Calculated properties

Compound, Space group, Functional, Result
Cr-Ni-Ir compound CrNiIr2, "Pmmm, no. 47", DFT-r2SCAN, magnetization 0.20 T; spin polarization of the density of states at the Fermi level -22 %
Mn(PO4)F, "P-1, no. 2", r²SCAN+U, magnetization 0.45 T
ytterbium cobalt silicide Yb5Co4Si14, "P2_1/c, no. 14", DFT-r2SCAN, magnetization 0.001 T; spin polarization of the density of states at the Fermi level 17 %
gadolinium nickel boride Gd3Ni19B10, "C2/m, no. 12", DFT-r2SCAN, magnetization 0.76 T; spin polarization of the density of states at the Fermi level 3 %
thallium copper fluoride TlCu2F4, "C2/c, no. 15", DFT-r2SCAN, magnetization 0.11 T; spin polarization of the density of states at the Fermi level -100 %
Na2MnU2(C2O4)6·4H2O, P-1, r²SCAN+U, magnetization 0.18 T
Cr3Fe2Si2, R3m, DFT-r2SCAN, magnetization 0.34 T; spin polarization of the density of states at the Fermi level 72 %
SrTiAsF, P4/nmm, DFT-r2SCAN, magnetization 0.24 T; spin polarization of the density of states at the Fermi level -45 %
PuSbOSe2, "P4/nmm, no. 129", r²SCAN+rVV10, magnetization 0.50 T; spin polarization of the density of states at the Fermi level 69 %
PbFe(BO3)2, "R-3, no. 148", r²SCAN+U, magnetization 0.44 T; spin polarization of the density of states at the Fermi level -26 %
CuMn2Se2S2, "F-43m, no. 216", DFT-r2SCAN, magnetization 0.62 T; spin polarization of the density of states at the Fermi level 99 %
Zn3V2Si4O14, "C2/c, no. 15", r²SCAN+U, magnetization 0.18 T